DFT results

Formula; Space group; Theory; Hole mass within layers [m_e]; Hole density of states mass [m_e]; Effective density of valence states at 300 K [per cm³]; Distance to the next valence band of its spin [eV]; Distance to the valence top of the other spin [eV]
NdUBr6; Amm2, orthorhombic; r²SCAN+rVV10; 1.4; 4.6; 2.5e+20; 0.19; 2.35
CdMn5Br12; C2/m, monoclinic; r²SCAN+U+rVV10; 1.7; 3.5; 1.6e+20; 0.00; 0.07